Calculated properties

r2SCAN gives ZrZnGa22As24 (I-4m2) a conventional cell volume (Z = 2) of 2208 Å³.
r2SCAN+rVV10 gives vacancy-ordered double perovskite Rb2ZrCl6 a conventional cell volume of 1016 Å³ and a number of atoms in the cell of 36.
mBEEF predicts that PdAlO2 (R-3m) has a conventional cell volume (hexagonal axes, 12 atoms) of 123.9 Å³ and a volume per atom of 10.33 Å³.
PBEsol predicts that Zr3TiCo2Ge2 (Pm) has a conventional cell volume of 132.3 Å³ and a number of atoms in the cell of 8.
PBEsol gives TaFeNi2 (Amm2) a conventional cell volume of 189.3 Å³ and a number of atoms in the cell of 16.
r2SCAN gives Ba4Co2O9 (P-3m1) a conventional cell volume of 222.8 Å³, a number of formula units Z of 1 and a volume per atom of 14.85 Å³.
r2SCAN predicts that HfGeO4 (Cmmm) has a conventional cell volume of 130.8 Å³ and a number of atoms in the cell of 12.
r2SCANh predicts that Sr7Ag7CuHg(AsO4)8 (P1) has a conventional cell volume of 832.2 Å³, a number of atoms in the cell of 56 and a volume per atom of 14.86 Å³.
r2SCAN+U gives YW2MoO8 (P2/c) a conventional cell volume of 295.2 Å³ and a number of atoms in the cell of 24.
PBEsol gives LiMg2Ti4VN8 (P-4m2) a conventional cell volume (Z = 1) of 146.7 Å³ and a volume per atom of 9.170 Å³.
r2SCAN predicts that LuTl3 (Pm-3m) has a conventional cell volume (4 atoms) of 103.6 Å³.
Stillinger-Weber (force field) gives Zn3SSe2 (Cmc21) a conventional cell volume (24 atoms) of 525.0 Å³ and a volume per atom of 21.88 Å³.